Computed values

C4H6N4O3Se2 (P-1), -2.4% biaxial strain in the (100) plane, other dimensions held by PBEsol+D3 -> calculated VBM–CBM gap 3.13 eV
orthorhombic TaNbB3 (Amm2, orthorhombic), +0.5% uniaxial deformation along [010] by r²SCAN -> calculated VBM–CBM gap 0.00 eV
B2 CdO, external pressure of 6 GPa by vdW-DF-cx -> calculated VBM–CBM gap 0.00 eV; vs experiment: CdO (Fm-3m): optical gap 2.29 eV (polycrystal, direct, Burstein-shifted, electron concentration 0.9 to 1.6e20 cm-3, photocurrent quantum yield spectra)
D019 Fe3Sn (P6_3/mmc, hexagonal), (0001) plane strained biaxially by +2.4% by HSE12s -> calculated VBM–CBM gap 0.00 eV
trigonal ordered NbS0.5Se0.5Te (P3m1, trigonal), ordered P3m1 structure with 0% unlike-atom pairs by HSE06 -> calculated VBM–CBM gap 0.00 eV
orthorhombic Al6SO2Se6 (Imm2, orthorhombic) by PBEsol -> calculated VBM–CBM gap 2.73 eV
monoclinic SnBi2Sb (C2/m, monoclinic) by LDA -> calculated VBM–CBM gap 0.00 eV
CoS (P4/nmm) by r2SCAN+rVV10 -> calculated VBM–CBM gap 0.00 eV
rhombohedral Ra4CaSe5 (R-3m, rhombohedral) by r2SCAN+rVV10 -> calculated VBM–CBM gap 2.38 eV
tetragonal Ca2BiF (P4/nmm, tetragonal) by HSE06 -> calculated VBM–CBM gap 1.50 eV
NbSb3O8 (Pc) by r²SCAN -> calculated VBM–CBM gap 2.43 eV
orthorhombic Ba2ScSnSe5 (Cmc2_1, orthorhombic) by HSE06 -> calculated VBM–CBM gap 0.00 eV